Calculated properties

AlB2-type ScZn2, (0001) in-plane biaxial strain of -2%
functional: GGA-PBEsol
lowest optical phonon at the zone centre (negative if imaginary): 114.6 cm⁻¹

Li3Ga2BTe2S4 (I-42d)
functional: r²SCAN
density: 3.64 g/cm³
energy above competing phases: 80 meV/atom
cohesive energy: 3.63 eV/atom

skutterudite Sn3Ir2Te3
functional: r²SCAN+rVV10
electron effective mass: 0.34 m_e

V5Ru3 (Cmmm)
functional: r²SCAN
colour CIELAB (L*): 82
colour CIELAB (a*): 0.00
colour CIELAB (b*): -2
colour CIELAB (C*): 2

BaYAgSe3 (Cmcm), barium on the silver site (Ba_Ag)
functional: r²SCAN+rVV10 with HSE06 band edges
transition level above valence band (+1/0): 2.03 eV
transition level below conduction band (+1/0): 0.04 eV

Na3Sr(BO3)2 (P-3m1)
functional: HSE
calculated gap of one spin: 4.76 eV

Ce2AcUO8 (Pmmm)
functional: r²SCAN+U
calculated band gap: 0.8 eV

rock-salt SnTe, uniaxial [001] strain of -2.25%
functional: AM05
energy relative to the unstrained cell: 7.310 meV/atom
uniaxial stress, positive in tension: -3.439 GPa

La2Zn4Ga3Sn (P-4m2)
functional: r²SCAN
states at the Fermi level per eV per atom of its element (La 5d): 0.49
states at the Fermi level per eV per atom of its element (La 4f): 0.11
states at the Fermi level per eV per atom of its element (Zn 3d): 0.011
states at the Fermi level per eV per atom of its element (Ga 4s): 0.053
states at the Fermi level per eV per atom of its element (Ga 4p): 0.31
states at the Fermi level per eV per atom of its element (Sn 5s): 0.065

C12H8Ca2O6 (011) surface (P21/c), terminated by HO (out of CHO) over H (out of CH), Ca, O, HO, H and O, from the bulk band edges
functional: HSE
surface electron affinity: 2.7 eV

Zr3NiSi3 (C2/m)
functional: r²SCAN
volume: 16 Å³/atom

VAuGa (P-62m)
functional: LDA
remark: not the ground state
density of states within about 0.2 eV of the Fermi level: 1.304 states/eV per atom
spin polarisation near the Fermi level: 47.52 %
largest spin moment on one atom: 1.675 μB

Cd2ZnSe3 (Imm2), nitrogen substitutional on selenium (N_Se), 2b site (0, 0.5, 0.72), under growth conditions most favorable to the defect
functional: r²SCAN+rVV10 with HSE06 band edges
remark: further charges may be stable
formation energy with Fermi level at valence band top (charge +1): 3.89 eV
formation energy with Fermi level at valence band top (charge 0): 3.25 eV
formation energy with Fermi level at valence band top (charge -1): 3.37 eV

ScTaPd6 (Amm2)
functional: PET-OMat-S (machine-learned potential)
shear modulus (Hill average): 85.04 GPa
Young's modulus (Hill average): 217.1 GPa
highest zone-centre vibration of the computed cell: 220.9 cm⁻¹
energy relative to the P4/mmm order: -2.104 meV/atom
Poisson's ratio (Hill average): 0.277
longitudinal speed of sound in a polycrystal: 4.917 km/s

PrOBr (P4/nmm), sulfur substitutional on bromine (S_Br)
functional: r²SCAN+rVV10 with HSE06 band edges
zero phonon line (electron capture at charge 0): 3.67 eV
relaxation energy (electron capture at charge 0): 0.82 eV
mean phonon energy (electron capture at charge 0): 36 meV
emission peak if radiative (electron capture at charge 0): 2.84 eV

KMoSbO5 (P21/c)
functional: r²SCAN
gap slope with pressure: -71.3 meV/GPa
calculated gap slope with log volume: 1.87 eV
calculated least direct gap slope with log volume: 2.27 eV
hydrostatic bulk modulus: 26.2 GPa

CrTiAsO6 (P-31c), at a temperature of 600 K
functional: r²SCAN+U
cubic forces at classical thermal displacements percent of harmonic: 17
four phonon percent of heat carrying phonons scattering: 6
tunnelling percent of conductivity: 11

tilasite (CaMg(AsO4)F), (100) face, terminated by O over O and CaMgAsF
functional: r²SCAN
calculated gap at face: 4.58 eV

Ag2CuAsSe4 (114) surface (I-4)
functional: r²SCAN+rVV10
surface energy: 0.5 J/m2

SrCuTeF (102) surface (P4/nmm), terminated by CuF over Te
functional: r²SCAN
filled surface states above valence top: 0.35 eV
empty surface states below conduction bottom: 0.17 eV
tensile surface stress averaged over directions: 0.7 N/m

fcc Cu (110) covered by rhombohedral Ni3Se2 (10-11), coincidence cell 2
functional: r²SCAN+rVV10
work of separation: 1.87 J/m²
shortest distance across: 2.32 Å
contact potential: 0.0938 eV

LaYNi3 (Cmcm)
functional: r²SCAN
magnetic moment: 0.0 μB/atom

NaFeW2O8 (P2/c)
functional: r²SCAN+U
distance to the next valence band of its spin: 0.06 eV

MoCoP2 (P63/mmc)
functional: r²SCAN
highest phonon energy: 53 meV

V5Ge3 (I4/mcm)
functional: MS2
spin moment of V: 0.53 μB

SnP2O6 (Cc)
functional: r²SCAN
electron effective mass: 1.50 m_e

CrOBr in bilayer form
functional: r²SCAN+rVV10
work of separation: 0.259 J/m²
shear stiffness: 18.0 GPa/nm
gap between the layers' outermost nuclei: 2.902 Å

BeCN2 (I-42d)
functional: r²SCAN
volume: 9 Å³/atom

GdTa4O12 (Pm)
functional: r²SCAN
magnetisation: 0.40 T

C14H14CoN2O4 (P-1)
functional: r²SCAN+rVV10 shifted to the HSE06 gap
refractive index at 589 nm (at 42° from a): 1.56
refractive index at 589 nm (at 50° from b): 1.80
refractive index at 589 nm (at 46° from c): 2.06

Zr2Pt2Ge (P4/mbm)
functional: r²SCAN
permittivity at 633 nm (ε1): 2.7
permittivity at 633 nm (ε2): 27

Sr4Au4As3P (Imm2), -0.5% biaxial strain in the (001) plane
functional: GGA-PBEsol
remark: doubtful: the gap is so narrow that the bands may be crossed or inverted
calculated smallest direct gap: 0.088 eV